compound	space group	system	theory	remark	result	lab value
LiNbO3-type MgTiO₃	R3c	-	GGA-PBEsol	-	E_f -3.00 eV per atom	MgTiO3 (geikelite, R-3): formation enthalpy = -1572.8 kJ/mol, or -3.2602 eV/atom (298.15 K)
ordered CdTe₀.₈₇₅Se₀.₁₂₅	F4̄3m	-	r2SCAN+rVV10	-	E_f -0.54 eV per atom	-
Mg₃Au₄Zn₄	Immm	-	r²SCAN	-	interband contribution to ε_2 at 0.5 eV 131; interband contribution to ε_2 at 0.75 eV 86; interband contribution to ε_2 at 1 eV 50; interband contribution to ε_2 at 1.25 eV 34; interband contribution to ε_2 at 1.5 eV 25; interband contribution to ε_2 at 2 eV 15	-
La₂O₂Se (0001)/GeS (001) stack	-	-	r2SCAN+rVV10 with HSE06 band edges	-	valence band offset (La₂O₂Se relative to GeS) -1.23 eV; conduction band offset (La₂O₂Se relative to GeS) 0.34 eV	-
La₂Ir₂O₇	Fd3̄m	-	r²SCAN	-	principal component of the electric field gradient at the lanthanum site -19.1 ×10²¹ V/m²; lanthanum electric field gradient (EFG) asymmetry parameter 0.05; magnitude of C_Q(La) 95.2 MHz; highest nuclear quadrupole resonance frequency of lanthanum 20.4 MHz	-
TeBr₃	Cm	at 1 GPa	r2SCAN+D3(BJ)	-	lowest ω_opt(Γ) (< 0 if imaginary) 36.49 cm⁻¹	-
WMoS3Se	Pmc21	Sb substituting for S (site 3 of 3), 1 in 12	r2SCAN+D3(BJ)	doubtful: the moment doesn't fit the electron count, so bands are partly filled on this k-mesh	cell spin magnetic moment 0.885 μ_B; maximum atom-resolved spin moment 0.153 μ_B	-
YHf₅N₆	C2/m	-	r²SCAN	-	interband contribution to ε_2 at 3 eV 0.57; interband contribution to ε_2 at 5 eV 2.8	-
Y₃GeTaCl₅	Pm	-	r2SCAN+rVV10	-	density 4.74 g/cc; energy above the lowest-energy combination of other phases 68 meV atom⁻¹; energy of cohesion 5.19 eV per atom; density of states at the Fermi level 0.13 per eV per atom	-
TlAgBiBr₆	P3̄1c	-	r2SCAN+rVV10	-	color coordinate L* 47; colour parameter a* 1; yellowness (b*) -5; C*_ab 5	-
Li₃PdF₆	R3̄	-	r²SCAN	-	volume 11.1 Å³ per atom	-
Cs₄Mn₃Cl₁₀	I4/mmm	-	r2SCAN+U+rVV10	-	mass-specific isochoric heat capacity at 298 K 0.389 J g⁻¹ K⁻¹	-
ZnGa₂TeSe₃	P1	holes in the valence band	HSE06 with spin–orbit coupling	-	maximum PF/τ at 300 K with a Seebeck coefficient of at least 100 μV/K in magnitude 5.0 ×10¹⁰ W/(m K² s); maximum PF/τ at 600 K with a Seebeck coefficient of at least 100 μV/K in magnitude 23 ×10¹⁰ W/(m K² s)	-
HfZrN	Cmmm	-	HISS	-	computed E_gap 0.00 eV	-
Sr₃MgIn₃	C2/m	-	r²SCAN	-	average partial charge on strontium by Bader partitioning 1.32 e; average partial charge on magnesium by Bader partitioning 1.13 e; average partial charge on indium by Bader partitioning -1.69 e	-
HfTi2As2	P4/mbm	-	r²SCAN	-	color coordinate L* 76; colour parameter a* 3; yellowness (b*) 6; C*_ab 6	-
Sr₃VAsO₈	R3m	-	GGA-PBEsol	-	orientationally averaged electronic relative permittivity ε_r,∞ 3.676; long-wavelength refractive index n_∞ averaged over polarisation directions 1.917; n_e − n_o 0.015	-
TaW₃	P4/mmm	-	r²SCAN	-	volume 16.3 Å³ per atom	-
CaMnRhGe2	I-4m2	-	r²SCAN	-	first-neighbor distance r(Mn–Ge) 2.49 Å; first-neighbor distance r(Rh–Ge) 2.49 Å; first-neighbor distance r(Ca–Ge) 3.15 Å	-
LaI₃	Cmcm	-	r2SCAN+rVV10	-	first moment of the normalized lanthanum partial phonon density of states 100 cm⁻¹; first moment of the normalized iodine partial phonon density of states 81 cm⁻¹	-
Sc₃O	P6₃22	-	r²SCAN	-	shear modulus 51.0 GPa; Young's modulus 129 GPa; Poisson's ratio σ 0.26; density 3.53 g/cc; hydrostatic bulk modulus 90.9 GPa; universal anisotropy factor A_U 0.13	-
LaSnOTe₂	P4/nmm	-	HSE06	-	computed fundamental gap including spin–orbit effects 0.00 eV	-
Ge/GaP₀.₀₆₂₅As₀.₉₃₇₅ heterojunction on Ge(110)	-	-	HSE06 with spin–orbit coupling	this method failed a lab check: barrier for electrons	conduction band offset (GaP0.0625As0.9375 relative to Ge) 0.032 eV	-
K₃ScNp₂Te₆	C2/m	-	r2SCAN+rVV10	-	average partial charge on potassium by Bader partitioning 0.79 e; average partial charge on scandium by Bader partitioning 1.73 e; average partial charge on neptunium by Bader partitioning 1.68 e; average partial charge on tellurium by Bader partitioning -1.24 e	-